Computed values

r2SCAN+rVV10 and r2SCAN predicts that SbSiSe3 [R-3] has an electron Frohlich coupling of 0.590, an electron polaron binding of 12 meV, an electron polaron mass of 0.20 m_e, a hole Frohlich coupling of 1.32, a hole polaron binding of 29 meV and a hole polaron mass of 0.94 m_e. r2SCAN meta-GGA gives ZnInPS [R3m] an electron Frohlich coupling of 0.347, an electron polaron binding of 13 meV, an electron polaron mass of 0.16 m_e, a hole Frohlich coupling of 0.625, a hole polaron binding of 24 meV and a hole polaron mass of 0.55 m_e. r2SCAN meta-GGA gives wakefieldite (YVO4) an electron Frohlich coupling of 2.66, an electron polaron binding of 182 meV, an electron polaron mass of 2.1 m_e, a hole Frohlich coupling of 5.44, a hole polaron binding of 393 meV and a mean longitudinal polar phonon of 66 meV. r2SCAN meta-GGA predicts that Sr2Zn2As3 [C2/m] has an electron Frohlich coupling of 0.411, an electron polaron binding of 9.7 meV, an electron polaron mass of 0.22 m_e, a hole Frohlich coupling of 0.632, a hole polaron binding of 15 meV and a hole polaron mass of 0.42 m_e.